DFT results

r²SCAN gives cubic perovskite TiSrO₃ a volume of the unit cell (5 atoms) of 59.93 Å³ and a volume per atom of 11.99 Å³.
r²SCAN predicts that UK₂O₃S in Immm, orthorhombic has a volume of the unit cell of 311.9 Å³ and a number of formula units Z of 2.
r²SCAN gives intermetallic PaZr in Pmmn, orthorhombic a volume of the unit cell of 190.9 Å³ and a number of formula units Z of 4.
PET-OMAD-S (machine-learned potential) gives xenotime YPO₄ a volume of the unit cell of 285.2 Å³, a number of formula units Z of 4 and a volume per atom of 11.88 Å³.
MS1 gives Ti₂MoAlC₂ (titanium molybdenum aluminum carbide) in P6₃mc, hexagonal a volume of the unit cell (12 atoms) of 148.7 Å³.
PET-OMAD-S (machine-learned potential) predicts that GeSi3 in P-3m1 has a volume of the unit cell of 164.7 Å³ and a number of atoms in the cell of 8.
vdW-DF2 gives intermetallic GdAg₂ in I4/mmm, tetragonal a volume of the unit cell (6 atoms) of 149.0 Å³.
SevenNet-l3i5 (machine-learned potential) predicts that CoTi2S4 in C2/m has a volume of the unit cell of 220.6 Å³ and a number of formula units Z of 2.
WC gives alpha-AlNaO₂ a volume of the unit cell (hexagonal axes) of 113.8 Å³, a number of formula units Z of 3 and a volume per atom of 9.483 Å³.
r²SCAN gives clinopyroxene MnGeO₃ a volume of the unit cell (Z = 8) of 473.2 Å³.
r²SCAN+rVV10 gives Gd6RhCl10 in P-1 a volume of the unit cell of 475.1 Å³ and a number of atoms in the cell of 17.
r²SCAN+D3(BJ) predicts that SnAsS in P-1, triclinic has a volume of the unit cell (6 atoms) of 163.6 Å³.
Stillinger-Weber (force field) gives Cd₃Hg₂S₅ (cadmium mercury sulfide) in R3m, rhombohedral a volume of the unit cell (hexagonal axes, 30 atoms) of 748.6 Å³.
r²SCAN+U predicts that Rb(UO₂)₂(C₂O₄)₂(OH)·2H₂O in P2₁/m, monoclinic has a volume of the unit cell (54 atoms) of 737.1 Å³.
r²SCAN gives Ni₂Ge (nickel germanide) in Pmmn, orthorhombic a volume of the unit cell of 70.48 Å³, a number of formula units Z of 2 and a volume per atom of 11.75 Å³.
r²SCAN gives RhBe₄Ge (rhodium beryllium germanide) in F-43m, cubic a volume of the unit cell of 235.7 Å³ and a number of atoms in the cell of 24.